r2SCAN+rVV10 gives Pnma Ni2Si(001) on Cc Cu2SiS3(010) (remark: this method failed a lab check: work of separation) a work of separation of 1.99 J/m².
r2SCAN meta-GGA predicts that BaO$_6$Sr$_2$W (P2$_1$/c, No. 14) has an average QTAIM charge of Ba of 1.57 e, an average QTAIM charge of Sr of 1.62 e, an average QTAIM charge of W of 3.15 e and an average QTAIM charge of O of -1.33 e.
PBEsol+D3(BJ) gives AsBeNa (P4/nmm, No. 129) an isotropic aggregate V$_P$ of 5.390 km/s, a v$_t$ (polycrystal) of 3.192 km/s and an elastic Debye temperature θ$_D$ of 415.8 K.
r2SCAN meta-GGA predicts that As$_4$BeSi$_2$Zn(1 1 0) (I$\bar{4}$, No. 82) (terminated by BeSiAs$_2$ over ZnSiAs$_2$, from the bulk band edges) has an E$_{vac}$ − E$_{CBM}$ of 3.95 eV.
r2SCAN meta-GGA predicts that AlNi$_4$Y$_4$ (C2/m, No. 12) has a single-crystal elastic constant C46 of -3.5 GPa.
PET-OMAD-S (machine-learned potential) predicts that Br$_4$Cs$_2$InK (P2/m, No. 10) has a frequency of the lowest Γ-point optical mode (negative values denote imaginary frequencies) of 22.48 cm-1.
TASK gives NaRhS$_2$ (R$\bar{3}$m, No. 166) a directional harmonic mean hole mass ⟨1/m$_h$*⟩⁻¹ of 1.319 m0.
r2SCAN meta-GGA predicts that CrFe$_4$Pd (F$\bar{4}$3m, No. 216) has a frequency of the lowest Γ-point optical mode (negative values denote imaginary frequencies) of 107.4 cm-1.